Computed values

At the derived from displacements and Berry phases for the dielectric response (r2SCAN) level, PaMn₃O₆ [P1] shows a mean wavenumber of the polar vibrational modes of 236 cm⁻¹.
According to DFT-r2SCAN, RbCuBeSe2 [Cmme] has a theoretical minimum direct energy gap of 2.12 eV.
According to r2SCAN shifted to the HSE06 gap, ZnBaSiO₄ [Cm] has a refractive index at 589 nm at 12° to the c axis of 1.69, a n_b(589 nm) of 1.70 and a refractive index at 589 nm for light polarized at 46° to a of 1.71.
According to DFT-r2SCAN, Ga₄Pd₂RhBa [R3̄m] has an electric field gradient (EFG) V_zz at barium nuclei of -1.38 ×10²¹ V/m², a (V_xx − V_yy)/V_zz at the Ba site of 0.00, a magnitude of C_Q(Ba) of 7.86 MHz, a position of the highest-frequency peak in the barium NQR spectrum of 3.93 MHz, an electric field gradient (EFG) V_zz at palladium nuclei of -1.00 ×10²¹ V/m² and a (V_xx − V_yy)/V_zz at the Pd site of 0.00.
At the DFT-r2SCAN level, Y2NiPtSi4 [Amm2] shows a volume-normalized absorption cross section of a small nanosphere in water (400–700 nm) of 16 μm²/μm³ and a volume-normalized absorption cross section of a small nanosphere in water (700–1350 nm) of 7.0 μm²/μm³.
According to a learned potential, melt-quenched amorphous Al₂₅.₁Si₁₂.₄O₆₂.₅ has a density of 2.640 g/cm³, a total atom concentration of 78.494 atoms/nm³ and a coordination number averaged over all cations of 4.272.
At the DD-RSH-CAM level, the point defect Sb_Ge in Sr₃GeO₅ [P4/ncc] shows a transition level (+1/−1) above E_v of 3.86 eV and a transition level (+1/−1) below E_c of 2.45 eV.
According to r2SCAN+rVV10 with HSE06 band edges, the point defect Re_W in ordered W₀.₅Mo₀.₅S₂ [Amm2] has an emission linewidth at 300 K for hole capture by the 0 charge state of 0.25 eV.
According to PET-MAD-S 1.6 (machine-learned potential), 4H-Cu [P6₃/mmc] has a min. optical phonon freq. at Γ (imag. as negative) of 73.81 cm⁻¹.
According to DFT-HSE06, a Sc_Si-V_C pair in 4H-SiC [P6₃mc] (remark: another spin is within 0.1 eV) has a μ_spin(q = -1) of 0 Bohr magnetons.
At the DFT-r2SCAN level, Sr2Sn [Pnma] (at 300 K) shows a median free path ℓ of the phonons that carry heat of 12 nm, a median group velocity v_g of the heat carriers of 1.6 km s⁻¹ and a median τ of heat-carrying phonons of 6.7 ps.
According to a dielectric-dependent hybrid with spin–orbit coupling, the β-AlGaO₃/β-Al₁.₅In₀.₂₅Ga₀.₂₅O₃ heterojunction grown on β-AlGaO₃(001) (remark: this method failed a lab check: barrier for holes) has a ΔE_v (first layer relative to the second layer) of 0.096 eV.
At the HSE06 with spin–orbit coupling level, holes in cubic antiperovskite SnBa₃O shows a thermopower at 900 K for a doping level of 1e+18 cm⁻³ of 30 μV K⁻¹, a thermopower at 900 K for a doping level of 1e+19 cm⁻³ of 44 μV K⁻¹, a thermopower at 900 K for a doping level of 1e+20 cm⁻³ of 107 μV K⁻¹ and a thermopower at 900 K for a doping level of 1e+21 cm⁻³ of 82 μV K⁻¹.
At the r2SCAN with spin–orbit coupling level, Ag₄TeO₅ [I4/m] (remark: The undoped crystal's own electrons and holes change the coefficient by 10 μV/K or more up to 10¹⁹ per cm³ at 300 K, up to 10²¹ at 600 K and up to 10²¹ at 900 K, and the second set's often at heavier doping and lower temperature too. Those values, of which some even have their sign reversed, hang on the gap, and on giving electrons and holes the same relaxation time. r2SCAN usually makes a gap too narrow. HSE06 gives these bands a gap of 0.86 eV) shows a number density of carriers of each sign without doping at 300 K of 3.3e+18 cm^-3, a number density of carriers of each sign without doping at 600 K of 3.6e+19 cm^-3 and a number density of carriers of each sign without doping at 900 K of 1.1e+20 cm^-3.
According to DFT-r2SCAN, Ni3Zn [Cmmm] has an unscreened plasma energy of the conduction electrons of 5.86 eV, a lowest bare plasma energy over all polarisations of 5.17 eV, a plasmonic figure of merit −ε′/ε″ at 633 nm of 0.56, a solar absorptivity of the opaque material of 31 %, a daylight transmittance of a 10 nm film of 24 % and a spectral width of the hyperbolic regime of 0.00 eV.
At the MS2 level, Hg₃Tl₂Se₄ [C2/c] shows a ΔH_f of -0.24 eV/atom.